BaPd2Si (P63/mmc, #194) was studied in r2SCAN, where its mean Bader charge on barium atoms equals 1.27 e, its mean Bader charge on palladium atoms equals -0.70 e and its mean Bader charge on silicon atoms equals 0.13 e.
Within r2SCAN, Ba2PdAg3In4 (P-4m2, #115) is found to have a mean Bader charge on barium atoms of 1.30 e, a mean Bader charge on palladium atoms of -0.82 e, a mean Bader charge on silver atoms of -0.66 e and a mean Bader charge on indium atoms of 0.05 e.
Within r²SCAN+rVV10, PdAuTe4 (C2/m, #12) is found to have a mean Bader charge on palladium atoms of -0.15 e, a mean Bader charge on gold atoms of -0.30 e and a mean Bader charge on tellurium atoms of 0.11 e.
BaIn3Bi4 (C2/m) was studied in r²SCAN+rVV10, where its mean Bader charge on barium atoms equals 1.32 e, its mean Bader charge on indium atoms equals 0.06 e and its mean Bader charge on bismuth atoms equals -0.38 e.
Within r²SCAN+rVV10, C9H24CoNP2S (P-1, #2) is found to have a mean Bader charge on nitrogen atoms of -1.38 e, a mean Bader charge on hydrogen atoms of 0.02 e, a mean Bader charge on cobalt atoms of 0.75 e, a mean Bader charge on carbon atoms of -0.43 e, a mean Bader charge on phosphorus atoms of 1.88 e and a mean Bader charge on sulfur atoms of 0.16 e.
Ga3AlN4 (Cm) was studied in r2SCAN, where its mean Bader charge on gallium atoms equals 1.65 e, its mean Bader charge on aluminum atoms equals 2.48 e and its mean Bader charge on nitrogen atoms equals -1.86 e.
Within r2SCAN, Ba2CuTaO6 (Fm-3m, #225) is found to have a mean Bader charge on barium atoms of 1.59 e, a mean Bader charge on copper atoms of 1.47 e, a mean Bader charge on tantalum atoms of 2.91 e and a mean Bader charge on oxygen atoms of -1.26 e.
Within r2SCAN, lead titanium oxide (Cc, #9) is found to have a mean Bader charge on lead atoms of 1.35 e, a mean Bader charge on titanium atoms of 2.31 e and a mean Bader charge on oxygen atoms of -1.22 e.
Within r²SCAN+U+rVV10, FeTeBr7 (P1, #1) is found to have a mean Bader charge on iron atoms of 1.41 e, a mean Bader charge on tellurium atoms of 1.43 e and a mean Bader charge on bromine atoms of -0.41 e.
Hf3In3Al2 (P-62m, #189) was studied in r2SCAN, where its mean Bader charge on hafnium atoms equals 0.91 e, its mean Bader charge on indium atoms equals -0.48 e and its mean Bader charge on aluminum atoms equals -0.64 e.
KLi2PbF8 (P-1) was studied in r2SCAN, where its mean Bader charge on potassium atoms equals 0.92 e, its mean Bader charge on lithium atoms equals 0.92 e, its mean Bader charge on lead atoms equals 2.51 e and its mean Bader charge on fluorine atoms equals -0.66 e.
MgCuAgAu (F-43m) was studied in r2SCAN, where its mean Bader charge on magnesium atoms equals 1.61 e, its mean Bader charge on copper atoms equals 0.09 e, its mean Bader charge on silver atoms equals -0.47 e and its mean Bader charge on gold atoms equals -1.23 e.